Calculated properties

trigonal Nb3TeI7 [No. 156] by HSE06+SOC → σ/τ at zero doping and T = 600 K 0.00014 ×10¹⁸ per Ω m s, σ/τ at zero doping and T = 900 K 0.0077 ×10¹⁸ per Ω m s
Ag6CrSiO8 [I41/amd] by HSE06+SOC → σ/τ at zero doping and T = 600 K 0.0059 ×10¹⁸ per Ω m s, σ/τ at zero doping and T = 900 K 0.094 ×10¹⁸ per Ω m s
orthorhombic MgCdTeSe [No. 24] by r2SCAN+SOC → σ/τ at zero doping and T = 900 K 0.00017 ×10¹⁸ per Ω m s
tetragonal AgAlGeSe4 [No. 82] by r2SCAN+SOC → σ/τ at zero doping and T = 900 K 0.00016 ×10¹⁸ per Ω m s
orthorhombic Sc4O4Se3 [No. 38] by r2SCAN+SOC (remark: The undoped crystal's own electrons and holes change the coefficient by 10 μV/K or more up to 10¹⁸ per cm³ at 900 K, and the second set's often at heavier doping and lower temperature too. Those values hang on the gap, and on giving electrons and holes the same relaxation time. r2SCAN usually makes a gap too narrow. HSE06 gives these bands a gap of 1.39 eV) → intrinsic a-axis conductivity per unit relaxation time (σa/τ) at T = 600 K 0.0074 ×10¹⁸ per Ω m s, intrinsic a-axis conductivity per unit relaxation time (σa/τ) at T = 900 K 0.27 ×10¹⁸ per Ω m s, intrinsic b-axis conductivity per unit relaxation time (σb/τ) at T = 600 K 0.0012 ×10¹⁸ per Ω m s, intrinsic b-axis conductivity per unit relaxation time (σb/τ) at T = 900 K 0.036 ×10¹⁸ per Ω m s
monoclinic osmium digermanide (OsGe2) [No. 12] by r2SCAN+SOC (remark: The undoped crystal's own electrons and holes change the coefficient by 10 μV/K or more up to 10²⁰ per cm³ at 300 K, up to 10²⁰ at 600 K and up to 10²¹ at 900 K, and the second set's often at heavier doping and lower temperature too. Those values hang on the overlap, and on giving electrons and holes the same relaxation time. HSE06 gives these bands a gap of 0.22 eV) → σ/τ at zero doping and T = 300 K 8.6 ×10¹⁸ per Ω m s, σ/τ at zero doping and T = 600 K 15 ×10¹⁸ per Ω m s, σ/τ at zero doping and T = 900 K 23 ×10¹⁸ per Ω m s
AgInP2Se6 [P-31c] by HSE06+SOC → σ/τ at zero doping and T = 900 K 0.0015 ×10¹⁸ per Ω m s
monoclinic Ti2TeSe6 [No. 12] by r2SCAN+SOC (remark: The undoped crystal's own electrons and holes change the coefficient by 10 μV/K or more up to 10¹⁹ per cm³ at 300 K, up to 10²⁰ at 600 K and up to 10²⁰ at 900 K, and the second set's often at heavier doping and lower temperature too. Those values hang on the gap, and on giving electrons and holes the same relaxation time. r2SCAN usually makes a gap too narrow. HSE06 gives these bands a gap of 0.38 eV) → σ/τ in the direction of maximum conductivity at zero doping and T = 300 K 1.3 ×10¹⁸ per Ω m s, σ/τ in the direction of maximum conductivity at zero doping and T = 600 K 5.0 ×10¹⁸ per Ω m s, σ/τ in the direction of maximum conductivity at zero doping and T = 900 K 10 ×10¹⁸ per Ω m s, undoped σ/τ along the second-best conducting axis at room temperature 0.80 ×10¹⁸ per Ω m s, undoped σ/τ along the second-best conducting axis at 600 K 3.5 ×10¹⁸ per Ω m s, undoped σ/τ along the second-best conducting axis at 900 K 7.8 ×10¹⁸ per Ω m s
PtP2S6 [C2] by r2SCAN+SOC (remark: The undoped crystal's own electrons and holes change the coefficient by 10 μV/K or more up to 10¹⁸ per cm³ at 900 K, and the second set's often at heavier doping and lower temperature too. Those values hang on the gap, and on giving electrons and holes the same relaxation time. r2SCAN usually makes a gap too narrow. HSE06 gives these bands a gap of 1.85 eV) → σ/τ in the direction of maximum conductivity at zero doping and T = 600 K 6.8e-05 ×10¹⁸ per Ω m s, σ/τ in the direction of maximum conductivity at zero doping and T = 900 K 0.0067 ×10¹⁸ per Ω m s, undoped σ/τ along the second-best conducting axis at 600 K 6.8e-05 ×10¹⁸ per Ω m s, undoped σ/τ along the second-best conducting axis at 900 K 0.0063 ×10¹⁸ per Ω m s, σ/τ (no doping, third principal direction, T = 600 K) 4.1e-05 ×10¹⁸ per Ω m s, σ/τ (no doping, third principal direction, T = 900 K) 0.0043 ×10¹⁸ per Ω m s
monoclinic BiInS3 [No. 11] by HSE06+SOC → σ/τ in the direction of maximum conductivity at zero doping and T = 900 K 0.0033 ×10¹⁸ per Ω m s, undoped σ/τ along the second-best conducting axis at 900 K 0.0021 ×10¹⁸ per Ω m s, σ/τ (no doping, third principal direction, T = 900 K) 0.00067 ×10¹⁸ per Ω m s
Cu2CdSiTeSe3 [Cm] by r2SCAN+SOC (remark: The undoped crystal's own electrons and holes change the coefficient by 10 μV/K or more up to 10¹⁸ per cm³ at 600 K and up to 10¹⁹ at 900 K, and the second set's often at heavier doping and lower temperature too. Those values, of which some even have their sign reversed, hang on the gap, and on giving electrons and holes the same relaxation time. r2SCAN usually makes a gap too narrow. HSE06 gives these bands a gap of 1.28 eV) → σ/τ in the direction of maximum conductivity at zero doping and T = 600 K 0.0089 ×10¹⁸ per Ω m s, σ/τ in the direction of maximum conductivity at zero doping and T = 900 K 0.15 ×10¹⁸ per Ω m s, undoped σ/τ along the second-best conducting axis at 600 K 0.0083 ×10¹⁸ per Ω m s, undoped σ/τ along the second-best conducting axis at 900 K 0.13 ×10¹⁸ per Ω m s, σ/τ (no doping, third principal direction, T = 600 K) 0.0073 ×10¹⁸ per Ω m s, σ/τ (no doping, third principal direction, T = 900 K) 0.11 ×10¹⁸ per Ω m s
Ca3W2N6 [I4/mmm] by HSE06+SOC → σ/τ at zero doping and T = 300 K 83 ×10¹⁸ per Ω m s, σ/τ at zero doping and T = 600 K 84 ×10¹⁸ per Ω m s, σ/τ at zero doping and T = 900 K 85 ×10¹⁸ per Ω m s